Within PBEsol on HSE06 bands, electrons in zinc-blende ZnSe [F-43m] is found to have a 300 K drift mobility of 740 cm²/Vs, a μ_w (300 K) of 37 cm²/Vs, a D(300 K) of 19 cm²/s, a carrier momentum relaxation time τ_m at T = 300 K of 60 fs, a percent of resistivity from LA and TA phonons (rounded to the nearest 5%) of 0.00 and a conductivity effective mass at 300 K of 0.14 mₑ. Within r2SCAN with spin–orbit coupling, monoclinic SrSiN2 [C2/c] is found to have a magnitude of the valence-band spin splitting of 0.00 meV, a linear spin-splitting coefficient for holes of 0.00 eV Å, a conduction-band spin splitting of 0.00 meV and a spin-splitting coefficient α_CB of 0.00 eV Å.